DFT results

r²SCAN+rVV10 run on Li₃TlU₂Se₆ (No. 12) finished: minimum Li–Se interatomic distance = 2.68 angstrom, minimum U–Se interatomic distance = 2.69 angstrom, minimum Tl–Se interatomic distance = 3.19 angstrom
r2SCAN run on ScMgCoPt (F-43m) finished: maximum spin moment within an atomic sphere = 1.48 Bohr magnetons
r2SCAN run on Mn₂SSe₂, two-dimensional (2D) nanosheet, two monolayers stacked with a 180° twist, selenium above selenium finished: work function = 5.64 eV
r²SCAN+rVV10 with HSE06 band edges run on MgCdSn₂As₄ (No. 82), Mg antisite on the Sn site, site multiplicity 2, Wyckoff letter b, coordinates 0, 0, 0.5 (remark: further charges may be stable) finished: number of singly occupied orbitals in the 0 charge state = 0.00, number of singly occupied orbitals in the -1 charge state = 1, number of singly occupied orbitals in the -2 charge state = 0.00
r2SCAN run on CsEuW2O8 (C2/c) finished: atomic volume = 14.1 Å³/atom
r2SCAN run on ZrPd₅Al (No. 123) finished: minimum Pd–Al interatomic distance = 2.50 angstrom, smallest palladium–palladium separation d_min = 2.82 angstrom, minimum Zr–Pd interatomic distance = 2.82 angstrom
r²SCAN with HSE06 band edges run on Re on a GaAs(001) substrate (remark: this method failed a lab check: a barrier's change between two contacts on one III–V crystal; this method failed a lab check: a barrier's change between two nitrides or other such compounds on Si or Ge) finished: φ_Bn = 0.75 eV, φ_Bp = 0.47 eV [experiment: Re on GaAs: Schottky barrier for electrons = 0.87 eV (film, 1e+16 carriers per cm³, MOCVD-grown GaAs, metal deposited in UHV, I-V)]
HSE06 run on Rb₄SnO₃ (No. 9) finished: theoretical band gap = 2.69 eV
r²SCAN+rVV10 run on stannic sulfide (No. 166), at T = 600 K finished: median heat-carrier MFP = 23 nm, median heat-carrier speed = 3.0 km s⁻¹, τ_median of heat-conducting phonons = 7.0 ps
full matrix elements in PBEsol, on HSE06's bands run on Ga₂AlP₃ (No. 186), carriers: holes finished: hole mobility calculated with full matrix elements = 170 cm² V⁻¹ s⁻¹
HSE06 run on CuInO(PO₄) (No. 62) finished: magnitude of the largest Cu magnetic moment within atomic spheres = 0.76 Bohr magnetons
derived from r²SCAN and from the RPA on the volume (on r²SCAN's orbitals) run on Nowotny–Juza LiMgAs finished: relative shrinkage in the random-phase approximation (RPA) = -0.5 %